DFT results

PBEsol+DMFT at 600 K with no U on the anions, paramagnetic, from the conductivity under 0.5 eV gives Pr2FeAlN4 (P2_1/m, No. 11) (double counting: following, bands: pbesol, kelvin: 600, wavelength: 633) (remark: as a metal, which may be false) an effective plasma frequency ω_p from the DMFT optical spectral weight below 0.5 eV of 0.79 eV.